First-principles data

| Compound | Space group | Theory | Result |
|---|---|---|---|
| Mg₂Ta₂O₇ | C2/m | PBEsol | cell volume V (Z = 2) 298.0 Å³ |
| Zr₄GeC₂As | P-6m2 | PBEsol | unit cell volume 128.7 Å³; number of formula units Z 1; volume per atom 16.08 Å³ |
| L12 Fe₃Ni | Pm-3m | PBE | unit-cell volume (Z = 1) 46.44 Å³ |
| C40 tantalum disilicide | P6₂22 | PBE | volume of the unit cell 132.0 Å³; number of formula units Z 3 |
| Li₄NiRh₃O₈ | R-3m | r²SCAN | unit cell volume (hexagonal axes) 442.6 Å³; number of formula units Z 3 |
| Ag | Fm-3m | EAM (force field) | cell volume (4 atoms) 68.42 Å³ |
| LuRh2Sn | Fm-3m | r²SCAN | unit cell volume (16 atoms) 279.8 Å³ |
| thenardite-type cadmium orthosilicate | - | optB86b-vdW | unit cell volume 707.3 Å³; number of atoms in the cell 56 |
| TaNi2Si3 | P-4m2 | HISS | unit cell volume (6 atoms) 83.19 Å³; volume per atom 13.87 Å³ |
| Ba₂VO₃H | Immm | BEEF-vdW | cell volume 214.7 Å³; number of atoms in the cell 14; volume per atom 15.34 Å³ |
| Mg₄PI₅ | P-62m | PET-OMAD-S (machine-learned potential) | unit cell volume 340.0 Å³; number of formula units Z 1 |
| CaIr₂O₆ | Pnma | r²SCAN | unit cell volume 420.1 Å³; number of atoms in the cell 36; volume per atom 11.67 Å³ |
| wurtzite mercury telluride | - | r²SCAN | unit cell volume (Z = 2) 142.5 Å³ |
| TaNbGe2Si2 | Cm | PET-OMAD-S (machine-learned potential) | conventional cell volume 182.3 Å³; number of atoms in the cell 12 |
| TiPdIrAu | I-4m2 | r²SCAN | volume of the unit cell (8 atoms) 122.2 Å³ |
| Ba₄TbO(BO₃)₃ | Cm | r²SCAN | cell volume (36 atoms) 583.6 Å³ |